With r2SCAN with independent particles and HSE06's gap, at long wavelengths, we obtain for monoclinic ScP3O9 (scandium metaphosphate) [Cc] an independent-particle birefringence Δn in the long-wavelength limit of 0.016 and a long-wavelength refractive index (IPA) of 1.59.